With DFT (r2SCAN), we obtain for Rb2KAcF8 (I-4m2) a calculated band gap with spin-orbit coupling of 0.00 eV.

With r2SCAN+U, we obtain for Co3Fe(PO4)4 (Pm) a magnetisation of 0.043 T.

Calculations on ZnAu2(CN)8·8H2O (P-1) with r2SCAN+rVV10 yield an electrons per atom (filled shells, O 2p) of 5.0, a band centre from the valence band top (filled shells, O 2p) of -3.19 eV, an electrons per atom (filled shells, N 2p) of 3.6, a band centre from the valence band top (filled shells, N 2p) of -2.39 eV, an electrons per atom (filled shells, H 1s) of 0.4 and a band centre from the valence band top (filled shells, H 1s) of -6.30 eV.

Calculations on ordered Sr0.5Ca0.5I2 (P2/m) with hybrid DFT (HSE06) yield a calculated band gap of 4.51 eV.

Calculations on LaRh2Si2N (I4/mmm) with SCAN yield a density of states within about 0.4 eV of the Fermi level of 0.359 states/eV per atom.

Calculations on K4Au8Ga (C2/m) with DFT (r2SCAN) yield a states at the Fermi level per eV per atom of its element (Au 5d) of 0.063, a states at the Fermi level per eV per atom of its element (Ga 4s) of 0.057 and a states at the Fermi level per eV per atom of its element (Ga 4p) of 0.35.

With DFT (PBEsol), we obtain for TlFeBr3(001) surface (Pnma) (slab thickness = 22.6 Å) a surface energy of 0.12 J/m2.

Calculations on TaAsTe(100) surface (Immm) (slab thickness = 5.4 Å) with MGGAC yield a work function of 4.77 eV.

Calculations on Pd5Si (C2/m) with DFT (r2SCAN) yield a permittivity at 633 nm (ε1) of -11 and a permittivity at 633 nm (ε2) of 20.

With r2SCAN shifted to the HSE06 gap with spin–orbit coupling, we obtain for CsBiGeO4 (P21/m) a refractive index at long wavelengths of 1.85, an electronic permittivity of 3.43, a refractive index at 589 nm of 1.90, a birefringence at long wavelengths of 0.063, a birefringence at 589 nm of 0.075 and a Abbe number of 25.

Calculations on NiRu3Ga4 (Pmmm) with DFT (r2SCAN) yield a bulk modulus of 211 GPa.

With r2SCAN+rVV10, we obtain for Cs2SiSeS2 (C2/m) a nearest neighbours (Si–S) of 2.07 Å, a nearest neighbours (Si–Se) of 2.22 Å and a nearest neighbours (Cs–S) of 3.45 Å.

Calculations on Zr2Ni9Zn (P4/mmm) with DFT (r2SCAN) yield a magnetisation of 0.095 T and a spin polarisation at Fermi level of -61 %.

With r2SCAN+rVV10, we obtain for trititanium aluminide (20-21) deposited on calcium orthovanadate (11-2) a shortest distance across of 1.94 Å and an interface dipole of 0.91 eV.

With DFT (r2SCAN), we obtain for Hf3CoN (Cmcm) a quadrupole coupling size (N) of 0.260 MHz and a highest NQR line (N) of 0.229 MHz.

With hybrid DFT (HSE06), we obtain for F_O in YScO3 (Ibca) (on the 16f position with (x, y, z) = (0.11, 0.15, 0.87)) a zero phonon line (hole capture at charge 0) of 4.85 eV, a relaxation energy (hole capture at charge 0) of 1.24 eV, a mean phonon energy (hole capture at charge 0) of 54 meV, a lower bound on the Huang Rhys factor (hole capture at charge 0) of 23.1, a classical barrier to nonradiative capture (hole capture at charge 0) of 2.62 eV and an emission peak if radiative (hole capture at charge 0) of 3.61 eV.